Calculated properties

Compound, Space group, Functional, Result
monoclinic Fe2Co2Al7, "C2/m, No. 12", r2SCAN, unit cell volume 291.1 Å³; number of atoms in the cell 22; volume per atom 13.23 Å³
Zn3Hg2Se2Te3, Imm2, MACE-MPA-0 (machine-learned potential), unit cell volume 597.6 Å³; number of formula units Z 2
tetragonal Al3NAs2, "I-4m2, No. 119", mBEEF, unit cell volume (12 atoms) 211.6 Å³
hexagonal hafnium disilicide (HfSi2), "P6422, No. 181", SCAN+rVV10, unit cell volume 142.1 Å³; number of atoms in the cell 9; volume per atom 15.79 Å³